Computed values

PBEsol predicts that BiIn2Sb (R3m) has a unit cell volume (hexagonal axes, Z = 3) of 434.9 Å³. SOGGA gives Ga2LuPt2Sr (P-3m1) a unit cell volume of 124.3 Å³, a number of formula units Z of 1 and a volume per atom of 20.72 Å³.